Ir3Zn5 (I4/mmm, No. 139) was studied in r2SCAN, where its absorption of a small sphere in water (400 to 700 nm) equals 18 μm²/μm³ and its absorption of a small sphere in water (700 to 1350 nm) equals 5.2 μm²/μm³.

Within r2SCAN, ZrIr2Au (P4/mmm, No. 123) is found to have an elastic constant C13 of 192.3 GPa, an elastic constant C44 of 142.6 GPa, a transverse speed of sound in a polycrystal of 2.617 km/s and an elastic Debye temperature of 343.5 K.

Within r2SCAN, Gd3Cu4Sn4 (Immm, No. 71) is found to have an absorption of a small sphere in water (400 to 700 nm) of 13 μm²/μm³ and an absorption of a small sphere in water (700 to 1350 nm) of 4.8 μm²/μm³.

MoPt2Cu (Pmmm, No. 47) was studied in r2SCAN, where its net magnetic moment equals 0.00 μB/atom.

HgAlSF (P3m1, No. 156) was studied in HSE06+D3, where its lowest optical phonon at the zone centre (negative if imaginary) equals 21.78 cm⁻¹.

Within PET-OMat-S (machine-learned potential), AgCu (P2_1/m, No. 11) is found to have a volume of 14.8 Å³/atom.

Y3NTe3 (P2_1/c, No. 14) was studied in r²SCAN+rVV10, where its shear modulus equals 23.8 GPa, its Young's modulus equals 62.3 GPa, its Poisson ratio equals 0.31, its density equals 5.60 g/cm³, its hydrostatic bulk modulus equals 54.1 GPa and its universal anisotropy index equals 0.51.

Within r²SCAN+rVV10, the (0 0 1) BiAsSe surface (C2/m, No. 12) (top layer Se, then Bi) is found to have an outer atoms move out from slab middle (Se) of 0.02 Å.

Within r2SCAN, Zr4InGaN2 (P-6m2, No. 187) is found to have a calculated band gap of 0.00 eV.

Within r2SCAN, WMo2N3 (Cm, No. 8) is found to have a formation energy of -0.49 eV/atom.

Within r2SCAN, ZnZr4N3 (P6_3/mmc, No. 194) is found to have an interband ε2 (0.5 eV) of 58, an interband ε2 (0.75 eV) of 58, an interband ε2 (1 eV) of 56, an interband ε2 (1.25 eV) of 39, an interband ε2 (1.5 eV) of 25 and an interband ε2 (2 eV) of 18.

trilithium nitride (Li3N) (Pm-3m, No. 221) (-1% uniaxial strain along [001]) was studied in PBEsol, where its calculated smallest direct gap equals 1.677 eV.

RbBaAlF6 (P-31c, No. 163) was studied in r2SCAN, where its nearest neighbours (Al–F) equals 1.81 Å, its nearest neighbours (Rb–F) equals 2.71 Å and its nearest neighbours (Ba–F) equals 2.73 Å.

Within HSE06 + SOC, electrons in Lu2(CN2)3 (R-3c) is found to have a highest power factor over relaxation time (300 K) of 19 ×10¹⁰ W/(m K² s), a highest power factor over relaxation time (600 K) of 25 ×10¹⁰ W/(m K² s) and a highest power factor over relaxation time (900 K) of 29 ×10¹⁰ W/(m K² s).

Pd2AuGa (Fmmm) was studied in r2SCAN, where its electrons per atom (filled shells, Pd 4d) equals 9.3, its band centre from the Fermi level (filled shells, Pd 4d) equals -2.91 eV, its electrons per atom (filled shells, Au 5d) equals 9.6, its band centre from the Fermi level (filled shells, Au 5d) equals -4.81 eV, its electrons per atom (filled shells, Ga 4s) equals 1.3 and its band centre from the Fermi level (filled shells, Ga 4s) equals -6.66 eV.

LuCOB (Ca4LuO(BO3)3) (Cm, No. 8) was studied in r²SCAN + SOC, where its valence spin splitting equals 2 meV and its conduction spin splitting equals 0.00 meV.